First-principles data

Hf₇Ti₅N₁₆ (Pm) was studied in DFT-PBEsol, where its volume of the conventional unit cell equals 308.0 Å³ and its number of formula units Z equals 1.